DFT results

## UCo2Ge2 in No. 139, +2.4% biaxial strain in the (001) plane, other dimensions held
HSE06 results
remark: doubtful
E_strained − E_unstrained: 4.948 meV per atom
average in-plane stress (tensile positive): 1.699 GPa

## SrTiO3 in I4/m, +2% biaxial strain in the (001) plane
PET-OMAD-S (machine-learned potential) results
E_strained − E_unstrained: 2.601 meV per atom
average in-plane stress (tensile positive): 1.845 GPa